With r2SCAN+U shifted to the HSE06 gap, we obtain for F6 Mo1 Na1 Rb1 [P-31c] a calculated E_onset − Eg of 3.27 eV, an E_onset (direct absorption, α = 10/μm) of 5.87 eV, a 589 nm absorption coefficient due to k-conserving transitions of 0.00 per μm and an ideal PCE at 0.5 μm absorber thickness (direct transitions only) of 0.4 %.

Calculations on amorphous zirconium-copper (65 at.% Zr and 35 at.% Cu) with r2SCAN (remark: a learned potential made the glass; not converged) yield a thermopower S at T = 300 K of 3.0 uV/K.

Calculations on As4 Ta1 Y4 Zr3 [C2/m] with PET-OMat-S (machine-learned potential) yield an atomic volume of 21.8 Å³ per atom.

With HSE06+D3(BJ), we obtain for an I atom occupying a S lattice site (site 1 of 2) in 4Hb-tantalum(IV) sulfide (site fraction 1/24) a ΔE_sub of 0.98 eV.

Calculations on a N atom occupying an O lattice site in Aurivillius-phase strontium bismuth niobate [Cmc21] (8b (0.08, 0.48, 0.2)) with r2SCAN with HSE06 band edges (remark: further charges may be stable) yield a ZPL (e⁻ capture at q = 0) of 2.40 eV, a lattice relaxation energy for electron capture by the 0 charge state of 1.02 eV, a mean phonon energy ħω for electron capture at q = 0 of 61 meV, a lower limit on the Huang–Rhys factor for electron capture by a center of charge 0 of 16.8, a classical activation energy for non-radiative electron capture by a centre of charge 0 of 0.47 eV and an emission peak energy for radiative electron capture in charge state 0 of 1.38 eV.

Calculations on Al5 Mn2 Ti1 [I4/mmm] with r2SCAN yield a ρλ along the worst axis of 51.2 ×10⁻¹⁶ Ω m² and a current spin polarization of -13 %.

With HSE06, we obtain for Al1 Ir1 O6 Sn1 [P-31c] a calculated band-gap energy of 0.99 eV.

With r2SCAN+rVV10, we obtain for C9H4OF4 [P1] a C11 of 14.1 GPa, a C12 of 11.1 GPa, a C13 of 9.1 GPa, a C22 of 26.5 GPa, a C23 of 12.5 GPa and a C33 of 40.9 GPa.

Calculations on La1 Pt1 Zr1 [P4/nmm] with r2SCAN yield a CIELAB lightness of 77, a redness (a*) of 1, a CIELAB b* of 1 and a C* of 1.

With r2SCAN+DMFT at 600 K with a fixed double counting, we obtain for Co1 Fe3 Ga1 [R-3m] (double counting: fixed, bands: r2scan, kelvin: 600) a magnetic-ion contribution to the states at the poorer edge of the DMFT gap (0 if there is no gap or a wide band sets it) of 0.00 %.

Calculations on holes in AlGeO3 [P-31m] with r2SCAN + SOC yield a maximum PF/τ at 300 K of 8.8 ×10¹⁰ W/(m K² s), a maximum PF/τ at 600 K of 29 ×10¹⁰ W/(m K² s) and a maximum PF/τ at 900 K of 47 ×10¹⁰ W/(m K² s).

With r2SCAN+rVV10 shifted to the HSE06 gap, we obtain for Mo1 S4 W1 [P-6m2] a calculated E_onset − Eg of 0.76 eV, an E_onset (direct absorption, α = 10/μm) of 2.29 eV, a 589 nm absorption coefficient due to k-conserving transitions of 0.58 per μm and an ideal PCE at 0.5 μm absorber thickness (direct transitions only) of 13.1 %.